Computed values

## Hg3Ga2Sn6I14Br2Cl8 [P-1, #2]
HSE06+D3 results
cell volume V (Z = 1): 1246 Å³

## AgPS3 [C2/m]
r2SCANh results
unit cell volume: 446.4 Å³
number of atoms in the cell: 20
volume per atom: 22.32 Å³

## Cd6SeTe5 [P2/m, #10]
PBEsol results
volume of the conventional unit cell (12 atoms): 315.6 Å³

## Ta9MnFe10Sb10 [P-4m2, #115]
r2SCAN results
unit cell volume (30 atoms): 517.5 Å³

## TiSnPt2S8 [C2/m, #12]
PET-OMat-S (machine-learned potential) results
conventional cell volume: 517.2 Å³
number of atoms in the cell: 24
volume per atom: 21.55 Å³

## CaC2-type potassium dioxide
optB88-vdW results
unit cell volume: 99.00 Å³
number of atoms in the cell: 6

## ZrHfN2 [Pmmn]
PBEsol results
unit cell volume: 92.83 Å³
number of formula units Z: 2

## indium(II) oxide [Immm, #71]
PBEsol results
conventional cell volume (8 atoms): 144.0 Å³

## Au2In4Sn [I4mm, #107]
r2SCAN results
unit cell volume: 326.4 Å³
number of atoms in the cell: 14

## Ba3Lu2YInO9 [R3, #146]
r2SCAN results
volume of the unit cell (hexagonal axes): 774.2 Å³
number of formula units Z: 3
volume per atom: 16.13 Å³

## Pt5In [Cmmm]
r2SCAN results
cell volume (Z = 2): 191.3 Å³
volume per atom: 15.94 Å³

## Rb2Zr2O5 [P4/mmm, #123]
SevenNet-l3i5 (machine-learned potential) results
unit cell volume: 156.1 Å³
number of atoms in the cell: 9

## Hg2TeS [Cm, #8]
PBEsol results
unit-cell volume: 714.2 Å³
number of formula units Z: 6

## NiCu [Pmmn, #59]
MACE-MPA-0 (machine-learned potential) results
cell volume: 45.37 Å³
number of atoms in the cell: 4

## Cu2GeTeS2 [Imm2]
HSE06 results
unit-cell volume (12 atoms): 255.0 Å³

## AuAs2 [Pa-3, #205]
r2SCAN results
unit-cell volume: 244.6 Å³
number of formula units Z: 4
volume per atom: 20.38 Å³

## KGaTe2 [I-42d, #122]
PET-OMAD-S+D3(BJ) (machine-learned potential) results
remark: doubtful: it relaxed to a cell whose proportions differ from the given one's by over 8%
volume of the unit cell: 520.0 Å³
number of formula units Z: 4

## Sc2W7 [I4/mmm, #139]
r2SCAN results
unit cell volume: 315.7 Å³
number of formula units Z: 2

## chalcopyrite zinc silicon diarsenide [I-42d, #122]
CHGNet 0.3.0 (machine-learned potential) results
unit-cell volume: 356.2 Å³
number of formula units Z: 4

## GaInPAs [Pmm2, #25]
PET-OMat-S (machine-learned potential) results
unit cell volume (4 atoms): 100.3 Å³

## Mg2Sc [P63/mmc, #194]
PET-OMAD-S (machine-learned potential) results
unit cell volume (6 atoms): 137.7 Å³

## Ti3Rh2CoAl3 [P-62m, #189]
optB88-vdW results
unit cell volume (9 atoms): 132.4 Å³
volume per atom: 14.71 Å³

## Cu3Ga7Se12 [Cm]
r2SCAN results
conventional cell volume (Z = 2): 1034 Å³

## Ir8Rh2Co [C2/m, #12]
r2SCAN+rVV10 results
cell volume V: 302.1 Å³
number of atoms in the cell: 22
volume per atom: 13.73 Å³

## CsScTe2 [C2/c, #15]
r2SCAN results
unit cell volume (Z = 4): 741.8 Å³

## rhombohedral bismuth(III) telluride
r2SCAN results
cell volume (hexagonal axes): 554.5 Å³
number of formula units Z: 3
volume per atom: 36.97 Å³

## SrSnF6 [Fm-3m, #225]
PBEsol results
unit cell volume: 667.5 Å³
number of formula units Z: 4
volume per atom: 20.86 Å³

## Y2ScZrN4 [P2/m, #10]
r2SCAN results
unit-cell volume: 104.3 Å³
number of atoms in the cell: 8
volume per atom: 13.04 Å³

## ScSb3Se4Te2 [Pm, #6]
SevenNet-0+D3(BJ) (machine-learned potential) results
volume of the conventional unit cell (Z = 1): 271.5 Å³

## manganese(III) arsenate [Pnc2, #30]
r2SCAN+U results
unit cell volume: 115.0 Å³
number of formula units Z: 2

## Ta2Ni4AlGe5 [I4/mmm, #139]
PBEsol results
volume of the unit cell (24 atoms): 326.3 Å³

## barium triselenide [C2/m, #12]
mBEEF results
volume of the unit cell (8 atoms): 242.0 Å³